Simulation summary

Crystal, Symmetry, System, Functional, Result, expt.
CaAgSi2, Cmcm, -, r²SCAN, interband ε_2 averaged over 800–2500 nm 27, -
CuCrTiO4, "P31m, No. 157", -, r²SCAN+U, theoretical density 5.05 g/cc; ΔE vs. competing phases 52 meV per atom, -
Si2BP, "I-42d, No. 122", -, r²SCAN, effective mass of holes in the a–b plane 0.33 m₀; effective mass of holes in the c direction 0.38 m₀, -
Ba2AlNbO6, Fm-3m, -, r²SCAN, frequency of the strongest IR mode 269 cm-1; intensity of the strongest IR band 10432 km/mol; sum of infrared (IR) band intensities 12100 km/mol; highest polar LO phonon frequency 675 cm-1, -
Li2AuIn, "F-43m, No. 216", -, r²SCAN, interband ε_2 averaged over 800–2500 nm 20, -
half-Heusler HfPdSn, F-43m, "(100) surface, ending in half a plane of Pd over HfSn", r²SCAN, work function Φ 3.76 eV, -
Ti2WPd, "P4/mmm, No. 123", -, r²SCAN, NN Ti–W separation 2.70 Å; NN Ti–Pd separation 2.77 Å, -
La4SiTe2S, "P2/m, No. 10", -, r²SCAN+rVV10, calculated E_g^SOC 0.00 eV, -
C4H14Br2N2, "P21/c, No. 14", -, r²SCAN+rVV10 shifted to the HSE06 gap, optical absorption edge at 1 μm⁻¹ (direct transitions only) 6.30 eV; calculated onset energy in excess of the band gap E_g 0.17 eV; optical absorption edge at 10 μm⁻¹ (direct transitions only) 6.51 eV; α at 589 nm (direct transitions only) 0.00 per μm; ideal solar cell efficiency for a 0.5 μm thick absorber with direct absorption only 0.0 %, -
HgCd4F10, "R-3m, No. 166", -, r²SCAN, ΔH_f -2.32 eV atom⁻¹, -
EuPSe3, "P21/c, No. 14", -, r²SCAN+rVV10, μ_0M 0.63 T, -
tialite (Al2TiO5), -, -, r²SCAN+U, "r2SCAN+U phonon thermal conductivity in the a direction at 300 K from Boltzmann transport theory 11.61 W/(m K); r2SCAN+U phonon thermal conductivity in the b direction at 300 K from the Boltzmann transport equation 13.04 W/(m K); r²SCAN+U Boltzmann transport lattice thermal conductivity κ_lat along [001] at 300 K 12.45 W/(m K); largest eigenvalue of κ_lat (r2SCAN+U, phonon BTE, T = 300 K) 13.04 W/(m K); Λ_50 (r2SCAN+U phonon BTE, 300 K) 90.0 nm; average κ_L at 300 K without isotope scattering (r2SCAN+U, phonon BTE) 12.40 W/(m K)", "thermal conductivity 2 W/(m K) (orthorhombic, ceramic, 293 K), thermal conductivity 2 W/(m K) (tialite, ceramic, sintered at 1500 C, density only 2.9-3.0 g/cm3)"
Bi2GeS4, "R-3m, No. 166", -, HSE, calculated monolayer bandgap E_g 1.44 eV, -
β-AuSe, "C2/m, No. 12", -, r²SCAN+rVV10, Au-projected mean phonon frequency 91 cm-1; Se-projected mean phonon frequency 172 cm-1, -
PbSWO6, "P3, No. 143", using the BaSWO6 cell parameters, GGA-PBEsol, lowest optical phonon frequency at Γ (imaginary shown as negative) 69.40 cm-1, -
In2Ga2S5Se, "C2, No. 5", uniaxial strain ε = -3% along [100], MACE-MPA-0 (machine-learned potential), energy relative to the unstrained structure 3.964 meV per atom; longitudinal stress in uniaxial tension (+) or compression (−) -2.013 GPa, -
Cr5Ir, P4/mmm, +3% biaxial strain in the (001) plane, MACE-MPA-0 (machine-learned potential), atomic volume 12.8 Å3/atom, -
C3H7NO7Zn, "P212121, No. 19", -, r²SCAN+rVV10, m_e* (DOS) 7.4 m₀; effective density of states at the conduction band edge at 300 K 5.1e+20 cm⁻³; gap to the next-higher conduction band 0.00 eV; hole effective mass 3.8 m₀; m_h* (DOS) 5.6 m₀; hole effective density of states (Nv) at 300 K 3.3e+20 cm⁻³, -
Ti3CrPt12, P4/mmm, -, r²SCAN, local magnetic moment on Cr 3.40 μB, -
Ti6Bi2P, "P-62m, No. 189", -, revTPSS, atomic volume 17.8 Å3/atom, -
Ba2HFBr2, "P-4m2, No. 115", "Se-on-Br substitution, on 1 of 8 sublattice sites", r²SCAN, net spin magnetization integrated over the cell 0.999 μB; max. atomic spin moment m_s 0.447 μB, -
Pt3Bi4Te2, "P31m, No. 157", -, r²SCAN+rVV10, reflectivity at 450 nm 62 %; reflectivity at 550 nm 57 %; reflectivity at 633 nm 56 %; reflectivity at 650 nm 58 %, -
CuHfF2, "P2/c, No. 13", nonmagnetic calculation, r²SCAN, ΔH_f -2.54 eV atom⁻¹, -
BiB2O4F, "P32, No. 145", "(10-10) face, outermost layer F (out of BiF2), subsurface O and Bi, from the bulk band edges", HSE, valence band maximum below the vacuum level 8.61 eV, -